Computed values

The (01-11) surface of Ba3Ta2VO9 [P-3m1] (ending in Ta2VO6 over Ba3O3 and, on the other side, ending in Ba3O3 over Ta2VO6) was studied in r²SCAN+U (remark: The ionisation energy lies outside the usual range, so it may be wrong), where its avg. surface energy γs equals 1.29 J m⁻² and its directionally averaged mean tensile surface stress f equals 1.9 N/m.

ZnSnSbAs(10-11) [R3m, no. 160] (terminated by Sb over Sn and, on the other side, terminated by Zn over As) was studied in r²SCAN+rVV10, where its avg. surface energy γs equals 0.87 J m⁻² and its directionally averaged mean tensile surface stress f equals 1.2 N/m.

Within r2SCAN meta-GGA, the (100) surface of AgCr2S4 [Fd-3m] (ending in half a plane of Ag over 2 S) is found to have an avg. surface energy γs of 0.67 J m⁻² and a directionally averaged mean tensile surface stress f of 0.4 N/m.

Nb5GaSb2(110) [I4/mcm, no. 140] (terminated by 2 Ga over 2 Nb and, on the other side, terminated by 2 Nb over Sb) was studied in r2SCAN meta-GGA, where its avg. surface energy γs equals 1.88 J m⁻² and its directionally averaged mean tensile surface stress f equals 2.1 N/m.

ZnPdGaO4(001) [C2/m, no. 12] (terminated by Ga over Zn and, on the other side, terminated by Zn over O) was studied in r2SCAN meta-GGA, where its avg. surface energy γs equals 1.33 J m⁻² and its directionally averaged mean tensile surface stress f equals -0.4 N/m.

NdPt2B(0001) [P6222, no. 180] (terminated by half a layer of B over NdPt2) was studied in r2SCAN meta-GGA, where its avg. surface energy γs equals 1.61 J m⁻² and its directionally averaged mean tensile surface stress f equals 0.8 N/m.

The (110) surface of Nb5Pd4P4 [I4/m] (ending in half a plane of Pd over Pd and, on the other side, ending in half a plane of Pd over NbP) was studied in r2SCAN meta-GGA, where its avg. surface energy γs equals 1.59 J m⁻² and its directionally averaged mean tensile surface stress f equals 1.3 N/m.